Calculated properties

GGA-PBE predicts that Al3B5C (P-62m) has a cell volume of 78.57 Å³ and a number of atoms in the cell of 9.
EAM (force field) predicts that Ni₂PtPdCo₂ (P3m1) has a cell volume V of 74.28 Å³, a number of formula units Z of 1 and a volume per atom of 12.38 Å³.
GGA-PBE gives Mo₂Nb (I4/mmm) a unit cell volume of 98.69 Å³, a number of atoms in the cell of 6 and a volume per atom of 16.45 Å³.
r2SCAN+SOC predicts that PtRuMoTa (Pmmm) has a unit-cell volume (4 atoms) of 61.25 Å³ and a volume per atom of 15.31 Å³.
r2SCAN+rVV10 predicts that RuNb₁₁ (Immm) has a conventional cell volume of 417.7 Å³ and a number of formula units Z of 2.
r²SCAN predicts that NiIrW₆ (Pm3̄) has a unit cell volume of 121.0 Å³, a number of atoms in the cell of 8 and a volume per atom of 15.12 Å³.
GFN1-xTB (tight binding) predicts that wurtzite indium phosphide has a unit cell volume of 106.8 Å³ and a number of formula units Z of 2.
r²SCAN gives TbHSe (P6̄m2) a unit-cell volume of 50.28 Å³, a number of atoms in the cell of 3 and a volume per atom of 16.76 Å³.
GGA-PBE predicts that CSi₃O₈ (Fmm2) has a unit cell volume of 755.7 Å³ and a number of formula units Z of 4.
r2SCAN+rVV10 predicts that LiInSe2 (Pna21) has a unit cell volume (16 atoms) of 416.0 Å³.
revPBE+D3 gives skutterudite Os₄EuSb₁₂ a unit cell volume of 797.6 Å³ and a number of formula units Z of 2.
GGA-PBE gives GaInAsP (Pmc2₁) a conventional cell volume of 199.3 Å³ and a number of atoms in the cell of 8.
r²SCAN gives InCa₂Ge₂ (P4/mbm) a conventional cell volume (10 atoms) of 240.1 Å³.
r²SCAN predicts that Ru2AlB2 (Cmmm) has a unit cell volume (10 atoms) of 105.1 Å³ and a volume per atom of 10.51 Å³.
r²SCAN gives trigonal barium disilicide (P3̄m1) a volume of the conventional unit cell of 76.48 Å³ and a number of formula units Z of 1.
SevenNet-0 (machine-learned potential) gives NiCoGe₂Si₂ (R3̄m) a volume of the unit cell (hexagonal axes, 18 atoms) of 255.4 Å³.
GGA-PBEsol predicts that Ga₂In₈PNAs₈ (C2) has a unit-cell volume (Z = 2) of 1008 Å³ and a volume per atom of 25.20 Å³.
r²SCAN gives NbO(PO4) (Cc) a volume of the unit cell of 360.4 Å³ and a number of atoms in the cell of 28.
GGA-PBEsol gives Y₃SrSi₄ (Pmmn) a unit cell volume (Z = 2) of 357.0 Å³.
GGA-PBEsol gives Fe3InSn2 (Cmmm) (remark: not the ground state) a volume of the conventional unit cell (12 atoms) of 205.7 Å³.
GGA-PBEsol gives ReSrF₆ (R3̄) a cell volume V (hexagonal axes, Z = 3) of 486.4 Å³.
GGA-PBEsol predicts that InCs₂F₅ (P4/mmm) has a volume of the unit cell (8 atoms) of 184.7 Å³ and a volume per atom of 23.09 Å³.
PET-OMat-S (machine-learned potential) predicts that bismuth manganite (R3m) has a volume of the conventional unit cell (hexagonal axes) of 199.5 Å³ and a number of formula units Z of 3.
r²SCAN gives Al₄LaSr (F4̄3m) a volume of the conventional unit cell of 546.5 Å³ and a number of formula units Z of 4.
r2SCAN+rVV10 gives Ba4O2TeSe (P4mm) a volume of the conventional unit cell (Z = 1) of 243.3 Å³ and a volume per atom of 30.41 Å³.
r²SCAN gives thallium(I) oxide (R3̄m) a conventional cell volume (hexagonal axes, Z = 6) of 428.2 Å³.
r2SCAN+rVV10 predicts that TaMnCrS6 (Cm) has a volume of the conventional unit cell (18 atoms) of 343.1 Å³.
LDA predicts that Mg4CdCuO6 (P2/m) has a unit cell volume of 117.0 Å³ and a number of atoms in the cell of 12.
MACE-MPA-0+D3(BJ) (machine-learned potential) predicts that HZO (I4₁/amd) has a unit cell volume of 263.7 Å³, a number of atoms in the cell of 24 and a volume per atom of 10.99 Å³.
r²SCAN predicts that Y₄Se₃O₄ (Amm2) has a unit-cell volume (Z = 2) of 396.5 Å³ and a volume per atom of 18.02 Å³.
optB88-vdW predicts that AuPd₃ (I4/mmm) has a cell volume (8 atoms) of 127.2 Å³.
PET-OMat-S (machine-learned potential) gives RuNi6Pd2 (Immm) a volume of the unit cell of 220.5 Å³, a number of atoms in the cell of 18 and a volume per atom of 12.25 Å³.